Calculated properties

[DFT-r2SCAN] Cs2Mg2SbBi [P4mm]: cell volume (Z = 1) = 225.9 Å³, volume per atom = 37.65 Å³
[PET-OMat-S (machine-learned potential)] Rb3Cl2Br [P-3m1]: cell volume V (Z = 1) = 203.1 Å³
[PET-OMat-S (machine-learned potential)] Pd2In2Bi [P3m1]: unit cell volume = 224.0 Å³, number of formula units Z = 2
[PET-OMAD-S (machine-learned potential)] GaBAl2N2P2 [Pm]: unit-cell volume (8 atoms) = 105.7 Å³
[r²SCAN+U] ZnFe2CrO6 [R3]: unit cell volume (hexagonal axes, 30 atoms) = 298.8 Å³, volume per atom = 9.960 Å³
[Buckingham (force field)] anatase (titanium(IV) oxide): volume of the unit cell = 136.0 Å³, number of formula units Z = 4
[DFT (LDA)] ZrNiGe2 [Pmn2_1]: volume of the conventional unit cell (Z = 2) = 124.9 Å³
[DFT (LDA)] TiTaMoSi6 [P2]: unit cell volume (9 atoms) = 121.9 Å³, volume per atom = 13.55 Å³
[DFT-r2SCAN] NiTi2Te4 [C2/m]: unit cell volume (Z = 4) = 747.6 Å³
[PET-OMat-S (machine-learned potential)] InSnBi [I4mm]: unit cell volume (Z = 2) = 177.0 Å³
[DFT-r2SCAN] CaYSi4 [P6/mmm]: unit-cell volume (6 atoms) = 118.0 Å³
[r²SCAN+rVV10] WRh3As5 [P2_1/m]: unit cell volume = 1209 Å³, number of formula units Z = 8, volume per atom = 16.79 Å³
[DFT-PBE] LaYCr2O6 [P4/mmm] (remark: not the ground state): cell volume (Z = 1) = 114.9 Å³
[r²SCAN+rVV10] YNbPd2Se5 [P1]: unit cell volume (72 atoms) = 1637 Å³
[DFT-PBEsol] CdZn4Al2 [C2/m]: unit cell volume (Z = 2) = 227.5 Å³, volume per atom = 16.25 Å³
[DFT-PBEsol] orthorhombic perovskite yttrium indate: cell volume V = 256.7 Å³, number of formula units Z = 4